DFT results

Calculations on electron transport in BaVO6P (P2_1/c, monoclinic) with HSE06 + SOC (remark: The electrons are so heavy that they may hop rather than move in bands, which the calculation assumes) yield a Seebeck coefficient at 600 K and a carrier concentration of 1e+18 cm⁻³ of -762 μV/K, a Seebeck coefficient at 600 K and a carrier concentration of 1e+19 cm⁻³ of -564 μV/K, a Seebeck coefficient at 600 K and a carrier concentration of 1e+20 cm⁻³ of -365 μV/K and a Seebeck coefficient at 600 K and a carrier concentration of 1e+21 cm⁻³ of -162 μV/K. Calculations on SrGeTe2 (R-3m, rhombohedral) with DFT-r2SCAN yield a high-frequency dielectric constant ε∞ (r2SCAN) of 11.09. Calculations on Co23Zr6 (Fm-3m, cubic) with PBEsol+DMFT at 600 K with a fixed double counting yield a magnetic-ion PDOS normalized to the total DOS at the poorer DMFT gap edge (0 when the gap is absent or determined by a wide band) of 0.00 % and a DMFT lasting moment m averaged over the Co sites of 0.54 Bohr magnetons. Calculations on a (010)-oriented Nb3As2P surface (Imm2, orthorhombic) (10.2 Å slab) with DFT-HSE06 yield a density of states within about 0.2 eV of the Fermi energy of 0.368 states/eV per atom. Calculations on Sn2MnZr3Hf3 (P-62m, hexagonal) with DFT-r2SCAN yield an enthalpy of formation of -0.38 eV per atom. Calculations on CuRb2I2Cl2 (Cmce, orthorhombic) with r2SCAN+U+rVV10 yield a Vzz at the Cl nucleus of 14.7 ×10²¹ V/m², an electric field gradient asymmetry η at the chlorine nucleus of 0.27, a modulus of the chlorine nuclear quadrupole coupling e²Qq/h of 29.0 MHz and a highest ν_NQR(Cl) of 14.7 MHz. With DFT-r2SCAN, we obtain for Zn5Mo4 (I4/mmm, tetragonal) an unscreened free-carrier plasma energy ħω_p of 3.52 eV, a smallest eigenvalue of the unscreened plasma frequency tensor of 2.92 eV, a lowest bulk plasmon energy of 16.83 eV, a solar absorptance at zero transmittance of 43 %, a luminous transmittance of a 10 nm thick film of 19 % and a width of the hyperbolic region of 0.00 eV. Calculations on F-43m CdSe(110) on F-43m CdS(110) with r2SCAN+rVV10 with HSE06 band edges yield an Ev(CdSe) - Ev(CdS) of 0.61 eV.